r²SCAN with HSE06 band edges gives a vacant Sb site in orthorhombic IrSbS in Pbca, orthorhombic (growth conditions giving the lowest defect formation energy) (remark: further charges may be stable) a formation energy (charge 0, Fermi level at VBM) of 3.72 eV, a formation energy (charge -1, Fermi level at VBM) of 4.83 eV and a formation energy (charge -2, Fermi level at VBM) of 6.35 eV.
r²SCAN+rVV10 gives triclinic C14H18Cl2N2Pd in P-1, triclinic an effective mass of electrons of 11.00 mₑ.
r²SCAN+rVV10 predicts that Mo3VTe8 in Pmm2 has an E_form of -0.32 eV atom⁻¹.
DFT-r2SCAN gives HfNi3Zn9 in C2/m a plasma energy ħω_p of 3.75 eV, a r.m.s. Fermi speed of 4.50 ×10⁵ m/s, a product of resistivity and mean free path of 16.9 ×10⁻¹⁶ Ω m², a minimum unscreened plasma frequency of 3.46 eV, a maximum plasma frequency of 4.07 eV and a product of resistivity and electron mean free path along the most favourable axis of 14.9 ×10⁻¹⁶ Ω m².
DFT-PBEsol predicts that Ga3Ge2 in R-3m (remark: without LO-TO splitting) has an ω_max(Γ) of 163 cm^-1.
vdW-DF2 predicts that a neutral vacant Cd site (site 4 of 4) in monoclinic MgCd2ZnO4 in Cm, monoclinic (supercell size: 32 atoms, reference: pure elements) (remark: doubtful: it includes the strain energy of another functional's geometry) has a formation enthalpy of 4.26 eV.
r²SCAN+rVV10 predicts that CsErNb6Br18 in P-31c has an energy offset between the first and second valence bands of 0.06 eV.
DFT-r2SCAN gives SrHfGe2O7 in C2 a maximum polar LO phonon wavenumber of 884 cm^-1.